DFT results

* orthorhombic V2MoCr3 in Cmmm: DFT (r2SCAN) magnetic moment 0.21 μB per atom
* orthorhombic Dy2OS2 in Pnma, interstitial Dy: r2SCAN with HSE06 band edges number of unpaired spins in the +3 charge state (4f electrons not counted) 0.00, number of unpaired spins in the +2 charge state (4f electrons not counted) 1
* BiNbO4(100) covered by Ni3Sn4(100): r2SCAN+rVV10 shortest nearest-neighbour distance across the interface 1.89 Å
* columbite-type NiNb2O6 (100), terminated by half a layer of Ni over O: r2SCAN+U surface formation energy 1.28 J/m2
* rhombohedral Ag2Cr3SbS8 in R-3m, Sb-121 Mossbauer data: DFT (r2SCAN) Sb isomer shift relative to InSb 0.54 mm/s, nuclear quadrupole coupling constant of antimony 0.28 mm/s, main component V_zz of the EFG tensor at Sb -0.64 ×10²¹ V/m², Sb-site field-gradient asymmetry parameter 0.00
* monoclinic K2V3Br8 in C2/m: r2SCAN+U+rVV10 magnetic moment 0.23 μB per atom
* monoclinic C4H6Se4 in P21/c: r2SCAN+D3(BJ) mean first-shell distance ⟨R⟩ for the Se site 1.889 Å
* orthorhombic Hf3Cu2Ge3 in Cmcm: DFT (r2SCAN) main component V_zz of the EFG tensor at Cu -1.69 ×10²¹ V/m², Cu-site field-gradient asymmetry parameter 0.81, Cu quadrupolar coupling magnitude 9.00 MHz, highest ν_NQR(Cu) 4.97 MHz